DFT results

## Au2NbGa (P4/mmm)
r2SCAN results
average partial charge on gold by Bader partitioning: -0.82 e
average partial charge on niobium by Bader partitioning: 1.14 e
average partial charge on gallium by Bader partitioning: 0.50 e

## WNi2Pt6 (C2/m)
r2SCAN results
average partial charge on tungsten by Bader partitioning: 1.34 e
average partial charge on nickel by Bader partitioning: 0.25 e
average partial charge on platinum by Bader partitioning: -0.31 e

## SrAgTe2S4 (I-42m)
r2SCAN results
average partial charge on silver by Bader partitioning: 0.43 e
average partial charge on strontium by Bader partitioning: 1.59 e
average partial charge on tellurium by Bader partitioning: 0.70 e
average partial charge on sulfur by Bader partitioning: -0.86 e

## ScIn2S4 (Imma)
r2SCAN results
average partial charge on scandium by Bader partitioning: 1.83 e
average partial charge on indium by Bader partitioning: 1.29 e
average partial charge on sulfur by Bader partitioning: -1.10 e

## SrIrAl (Pbcm)
r2SCAN results
average partial charge on strontium by Bader partitioning: 1.29 e
average partial charge on iridium by Bader partitioning: -2.90 e
average partial charge on aluminum by Bader partitioning: 1.61 e

## K3AlAs2 (P-1)
r2SCAN+rVV10 results
average partial charge on potassium by Bader partitioning: 0.75 e
average partial charge on aluminum by Bader partitioning: 1.87 e
average partial charge on arsenic by Bader partitioning: -2.06 e

## Ag2ZrI8 (C2/m)
r2SCAN+rVV10 results
average partial charge on silver by Bader partitioning: 0.32 e
average partial charge on zirconium by Bader partitioning: 2.04 e
average partial charge on iodine by Bader partitioning: -0.33 e

## YCu4Ge2 (Cmmm)
r2SCAN results
average partial charge on yttrium by Bader partitioning: 1.71 e
average partial charge on copper by Bader partitioning: -0.11 e
average partial charge on germanium by Bader partitioning: -0.63 e